Crystal & Symmetry & Method & Elastic constant C$_{44}$ [GPa] & Poisson's ratio ν$_{H}$ in the Hill approximation & Longitudinal acoustic velocity (polycrystalline average) [km s⁻¹] & Transverse wave speed c$_{T}$ in a polycrystalline solid [km s⁻¹] & Debye temperature from elastic constants [K] \\
\hline
Ag$_{2}$HgSnS$_{4}$ & I$\bar{4}$2m, No. 121 & DFT (PBEsol) & 22.17 & 0.386 & 3.783 & 1.632 & 190.6 \\
W$_{5}$Mo$_{3}$ & P$\bar{4}$m2, No. 115 & EAM (force field) & 104.0 & 0.300 & 5.469 & 2.922 & 380.9 \\